Crystal & Symmetry & System & Functional & Remark & Result \\
\hline
FeO$_{12}$P$_3$Zr & Pna2$_1$ & - & r²SCAN+U & - & energy separation to the next valence band of the same spin 0.00 eV \\
calcium monosilicide/aluminum phosphide (001) metal-semiconductor junction & - & - & r²SCAN with HSE06 band edges & this method failed a lab check: a barrier's change between two contacts on one III–V crystal; this method failed a lab check: a barrier's change between two nitrides or other such compounds on Si or Ge & Schottky barrier Φ$_n$ 0.513 eV; Schottky barrier Φ$_p$ 1.75 eV \\
Ge$_3$Mg$_2$O$_8$ & C2/m & - & an optimally tuned hybrid with spin-orbit coupling & - & calculated band gap E$_g$ 6.57 eV \\
B$_3$Os$_2$ & P6$_3$/mmc & - & r²SCAN & - & unscreened free-electron (Drude) plasma energy 4.92 eV; lowest of the three principal unscreened plasma energies 3.71 eV; solar absorptance α$_s$ (opaque) 52 %; visible transmittance T$_{vis}$ at a film thickness of 10 nm 37 %; spectral extent of optical hyperbolicity 0.00 eV; mean imaginary part of the interband dielectric function from 800 to 2500 nm 16 \\
SmCdGa & P-62m & holes & r²SCAN + spin-orbit coupling & The undoped crystal's own electrons and holes change the coefficient by 10 μV/K or more up to 10²⁰ per cm³ at 300 K, up to 10²¹ at 600 K and up to 10²¹ at 900 K, and the second set's often at heavier doping and lower temperature too. Those values, of which some even have their sign reversed, hang on the overlap, and on giving electrons and holes the same relaxation time. r2SCAN can close a real gap. In the DFT code and without spin-orbit coupling, HSE06 gives these bands no gap & Seebeck coefficient at 900 K and a carrier concentration of 1e+18 cm⁻³ -23 uV/K; Seebeck coefficient at 900 K and a carrier concentration of 1e+19 cm⁻³ -23 uV/K; Seebeck coefficient at 900 K and a carrier concentration of 1e+20 cm⁻³ -19 uV/K; Seebeck coefficient at 900 K and a carrier concentration of 1e+21 cm⁻³ 39 uV/K \\
BaBr$_5$Cs$_2$Tl & Cmc2$_1$ & - & r²SCAN+rVV10 & - & convex hull distance ΔE$_{hull}$ 77 meV/atom; cohesive energy (E$_{coh}$) 3.41 eV per atom; density 4.47 g/cm3; energy of formation including the spin-orbit interaction -1.886 eV per atom \\
ZnPdIn2Te4 & I-42m & - & r²SCAN & - & density 5.93 g/cm3; ΔE vs. competing phases 99 meV/atom; cohesive energy (E$_{coh}$) 2.83 eV per atom \\
GaMgPt$_4$Sc$_2$ & R-3m & - & r²SCAN & - & intensity reflection coefficient at 450 nm 32 %; intensity reflection coefficient at 550 nm 51 %; intensity reflection coefficient at 633 nm 76 %; intensity reflection coefficient at 650 nm 78 % \\